Simulation summary

r2SCAN predicts that B2 ScRh (space group Pm-3m) has a volume-normalised absorption cross-section of a small spherical particle in water over 400–700 nm of 23 μm²/μm³ and a volume-normalised absorption cross-section of a small spherical particle in water over 700–1350 nm of 5.5 μm²/μm³.
r2SCAN gives the Ba-Au compound BaAu (space group Pm-3m, No. 221) an electronic density of states near the Fermi level (within about 0.2 eV) of 0.801 states/eV per atom, a mean magnitude of the group velocity on the Fermi surface of 6.276 10⁵ m/s and an energy per atom referenced to the Pnma structure of 27.19 meV atom⁻¹.
r2SCAN predicts that ordered Cd0.5Zn0.5S (space group P-4m2, No. 115) (-0.8% [001] uniaxial strain) has an average lateral strain of 0.334 %.
r2SCAN shifted to the HSE06 gap gives beta-SmB3H12 an E_onset (direct absorption, α = 10/μm) of 5.97 eV, a 589 nm absorption coefficient due to k-conserving transitions of 0.00 per μm and an ideal solar cell efficiency η (thickness L = 0.5 μm, direct absorption) of 0.0 %.
r2SCAN + spin-orbit coupling gives electrons in NaYGeO4 (space group Pnma) a Seebeck coefficient at 900 K and a carrier concentration of 1e+18 cm⁻³ of -537 uV/K, a Seebeck coefficient at 900 K and a carrier concentration of 1e+19 cm⁻³ of -340 uV/K and a Seebeck coefficient at 900 K and a carrier concentration of 1e+20 cm⁻³ of -159 uV/K.
r2SCAN+rVV10 predicts that K2AgPbBr6 (space group P21/c) has an EFG Vzz (K) of -0.60 ×10²¹ V/m², an asymmetry parameter of the electric field gradient at K of 0.06, a magnitude of the K quadrupole coupling constant of 0.870 MHz, a highest K NQR frequency of 0.435 MHz, an EFG Vzz (Ag) of -0.54 ×10²¹ V/m² and an asymmetry parameter of the electric field gradient at Ag of 0.87.
PBEsol+SOC gives Heusler Co2MnSi ((001) biaxial strain, ε∥ = +1%, ε⊥ = 0) a theoretical Eg of 0.00 eV. In the lab, unstrained Co2MnSi (full-Heusler, Fm-3m) shows a band gap of 0 eV (metallic, no gap).
PET-OMAD-S (machine-learned potential) gives ordered Mg0.6Zn0.4Se0.2Te0.8 (space group R3m, No. 160) a lowest Γ-point phonon frequency excluding acoustic modes (imaginary reported as negative) of 24.35 cm^-1.
r2SCAN predicts that Ti4Zn3 (space group P6/mmm) has a product of resistivity and electron mean free path along the least favourable axis of 13.3 ×10⁻¹⁶ Ω m² and a current spin polarisation P of -4 %.
r2SCAN predicts that Pd7MgSb2As2 (space group I4/mmm, No. 139) has a DOS at EF with SOC of 0.44 per eV per atom.
r2SCAN predicts that the Mg-Mn-Co compound MgMnCo (space group P4mm, No. 99) has a mean atomic volume of 14.6 A^3/atom.
r2SCAN predicts that palladium copper antimonide (PdCuSb2) (space group P-3m1, No. 164) has an interband contribution to ε2 at 0.5 eV of 56, an interband contribution to ε2 at 0.75 eV of 62, an interband contribution to ε2 at 1 eV of 68, an interband contribution to ε2 at 1.25 eV of 42, an interband contribution to ε2 at 1.5 eV of 27 and an interband contribution to ε2 at 2 eV of 18.
vdW-DF2 predicts that Ga substituting for Sn (GaSn) in SnCs2Cl3Br (space group I4mm, No. 107) (substitution level 1/5) (remark: doubtful) has a net spin magnetic moment per cell of 0.000 μB and a maximum atom-resolved spin moment of 0.000 μB.
r2SCAN gives the Mg-In-Bi compound Mg9InBi2 (space group P4/mmm, No. 123) a bare plasma frequency ωpl of 5.82 eV, a square root of the mean-square Fermi velocity of 9.62 ×10⁵ m/s, a ρ0λ product of 14.5 ×10⁻¹⁶ Ω m², an ωp,min of 5.09 eV, a largest principal value of ωp of 6.16 eV and a ρλ along the most favorable axis of 13.0 ×10⁻¹⁶ Ω m².
r2SCAN + spin-orbit coupling gives yttrium indium sulfide (YInS2) (space group R3m, No. 160) an intrinsic σ/τ at 600 K of 0.00013 ×10¹⁸ per Ω m s and an intrinsic σ/τ at 900 K of 0.0094 ×10¹⁸ per Ω m s.
r2SCAN+U and HSE06 gives magnesium manganese gallium oxide (MgMnGa2O6) (space group R3, No. 146) a highest infrared-active longitudinal optical mode frequency of 740 cm^-1.
r2SCAN with HSE06 band edges predicts that a vacant S site (VS) in CuLa3SiS7 (space group P63, No. 173) (multiplicity 6, Wyckoff letter c, fractional position 0.12, 0.59, 0.28) (remark: further charges may be stable) has a ZPL (h⁺ capture at q = +1) of 1.56 eV, a structural relaxation energy after a defect of charge +1 captures a hole of 1.43 eV, an avg. phonon energy (h⁺ capture at q = +1) of 18 meV, a HR factor S, lower limit (h⁺ capture, charge state +1) of 78.0 and a classical NMP hole-capture barrier (initial charge state +1) of 0.00 eV.
r2SCAN gives holmium zinc sulfide (Ho2ZnS4) (space group Pnma, No. 62) a hole effective mass along the a axis of 0.59 m0, a b-axis hole effective mass of 1.0 m0 and a hole effective mass along c of 1.1 m0.
r2SCAN gives barium scandium oxide (BaSc2O4) (space group Cmcm, No. 63) a theoretical smallest direct band-gap energy Eg,dir of 3.17 eV.
r2SCAN predicts that glassy Zr4Cu (remark: a learned potential made the glass; not converged) has a Seebeck coefficient α (T = 300 K) of 3.6 uV/K.
MACE-MPA-0 (machine-learned potential) gives Ti2MoB6 (space group P6/mmm) a single-crystal elastic constant C44 of 282.7 GPa, a Hill-averaged Poisson ratio of 0.157, a polycrystalline longitudinal sound velocity of 10.76 km s⁻¹, a polycrystalline shear wave velocity of 6.863 km s⁻¹ and a Debye temperature (elastic) of 1095 K.
r2SCAN predicts that Ba2ZrTaO6 (space group Fm-3m) has a DOS at EF with SOC of 0.20 per eV per atom.
r2SCAN+rVV10 gives strontium bismuth sulfide (SrBi2S4) (space group Pnma, No. 62) an EFG Vzz (Sr) of 1.31 ×10²¹ V/m², an asymmetry parameter of the electric field gradient at Sr of 0.89, a magnitude of the Sr quadrupole coupling constant of 9.68 MHz and a highest Sr NQR frequency of 1.50 MHz.
r2SCAN+rVV10 with HSE06 band edges gives the InGaP2(001) [zincblende (100)]/AlAs(100) interface, lattice match 2 (remark: not checked against measurements) a valence band lineup (InGaP2 measured from AlAs) of 0.20 eV and a conduction band lineup (InGaP2 measured from AlAs) of 0.00 eV.
r2SCAN+rVV10 with HSE06 band edges predicts that the Sb2Se3(101)/LaOCl(001) interface has a valence band lineup (Sb2Se3 measured from LaOCl) of 1.72 eV and a conduction band lineup (Sb2Se3 measured from LaOCl) of -2.54 eV.
LDA predicts that the (100) ordered In0.6Ga0.4Te surface (space group C2/m, No. 12) (10.9-Å-thick slab) (remark: doubtful) has an electronic density of states near the Fermi level (within about 0.2 eV) of 0.244 states/eV per atom.
r2SCAN gives the Sr-In compound SrIn6 (space group P4/nbm, No. 125) a theoretical Eg of 0.00 eV.
r2SCAN gives the La-Zn-Al compound LaZn2Al2 (space group P4/nmm, No. 129) an interband contribution to ε2 at 0.5 eV of 29, an interband contribution to ε2 at 0.75 eV of 25, an interband contribution to ε2 at 1 eV of 28, an interband contribution to ε2 at 1.25 eV of 30, an interband contribution to ε2 at 1.5 eV of 24 and an interband contribution to ε2 at 2 eV of 26.
r2SCAN+rVV10 gives HfN(100) with a LaZn(110) overlayer a work per unit area to separate the interface into two free surfaces of 2.07 J/m2, a minimum atom–atom distance between film and substrate of 2.23 angstrom and a Φ(LaZn) − Φ(HfN) of 0.96 eV.
PBEsol gives lithium bismuth tantalum oxide (LiBi4Ta3O14) (space group C2/c, No. 15) a polycrystalline shear wave velocity of 2.789 km s⁻¹ and a Debye temperature (elastic) of 388.8 K.
r2SCAN+rVV10 gives CuSbAs2 (space group I-42d, No. 122) a mean vibrational frequency of 151 cm^-1, a Debye temperature from the first moment of the phonon density of states of 289 K, a width of the largest phonon bandgap of 0 cm^-1, a zero-point energy correction of 28.0 meV atom⁻¹ and a specific heat at constant volume at 298 K of 0.283 kJ/(kg K).
HSE06 gives zinc-blende ZnS (space group F-43m) (-1% biaxial strain in the (111) plane) a theoretical Eg of 3.42 eV. When unstrained ZnS (sphalerite, F-43m) is measured, the band gap is 3.6 eV.